Calculated properties

formula & space group & functional & remark & E_f [eV per atom] \\
\hline
Bi1 Ca2 Pd2 & C2/c & vdW-DF3-opt1 & doubtful: it includes the strain energy of another functional's geometry & -0.77 \\